DFT results

r²SCAN+U gives UWO6 (P21/c) an atomic volume of 16.5 A^3/atom.